DFT results

Q: What does PET-OMat-S+D3(BJ) (machine-learned potential) give for B2SbP (P-4m2)?
A: The cell volume (4 atoms) is 57.43 Å³.